Computed values

cubic copper tantalum sulfide (100)/orthorhombic silver(III) oxide (010) junction / r²SCAN+rVV10 with HSE06 band edges / valence band offset of the film with respect to the substrate: 0.522 eV / conduction band offset of the film with respect to the substrate: 1.67 eV
Hf5Sn2 [Cmcm, No. 63] / DFT (r2SCAN) / magnetic moment per atom: 0.00 μB per atom
WRu2Ir [Amm2, No. 38] / DFT (r2SCAN) / maximum ρλ over the transport axes: 12.1 ×10⁻¹⁶ Ω m²
zinc-blende manganese(II) sulfide / DFT (r2SCAN) / convex hull distance ΔE_hull: 0.0 meV atom⁻¹ / energy of cohesion: 4.21 eV/atom / density ρ: 3.40 g/cm³; vs experiment: density 3.3 g/cm³ (β); MnS (Fm-3m): cohesive energy 773.7 kJ/mol (298 K)
FeCoGe4 [Cmmm, No. 65] / DFT (r2SCAN) / bulk modulus K: 118 GPa
Cu5Ge [C2/m, No. 12], neutral vacant copper site (site 1 of 3), 36-atom host supercell / BEEF-vdW / density of states within about 0.4 eV of the Fermi energy: 0.306 states/eV per atom
amorphous carbon-hydrogen (94 at.% C and 6 at.% H, mass density 3.468 g cm⁻³) / r²SCAN+rVV10 (remark: a learned potential made the glass; the glass is under strong stress; this method failed its lab check; its conductivities tend to be low) / Allen–Feldman (AF) thermal conductivity at room temperature: 2.65 W m-1 K-1 / thermal diffusivity D at room temperature: 1.37 mm²/s
Au2ZnSiS4 [I-42m] / DFT (r2SCAN) / density ρ: 6.252 g/cm³ / average distance from each atom to its closest neighbor: 2.265 Å / cell parameter a: 5.288 Å / c-axis lattice parameter: 11.70 Å / ⟨d⟩ from the Au site to its 4 NNs: 2.507 Å
ordered Mg0.5Zn0.5Se [R3m, No. 160], at 6 GPa / DFT (r2SCAN) / computed energy band gap: 2.59 eV
Cs2Rh2NiS4 [Cmme, No. 67] / r²SCAN0 / computed energy band gap: 1.23 eV
Zr4SnSe10 [C2/m], sheet, 1 layer / r²SCAN+D3(BJ) / surface ionization energy: 6.07 eV
InSe3 [P1, No. 1] / hybrid DFT (HSE06) / computed minimum direct energy gap: 1.81 eV / computed Eg (with SOC): 1.66 eV